| crystal | symmetry | system | functional | RPA adsorption energy of O [eV] | RPA adsorption energy of OH [eV] | ΔE_O* − ΔE_OH* at the RPA level [eV] |
|---|---|---|---|---|---|---|
| kotulskite (palladium monotelluride) | P63/mmc, hexagonal | (10-10)-oriented surface, sites: 1 | RPA, on RPBE's structures | 2.36 | 1.11 | 1.24 |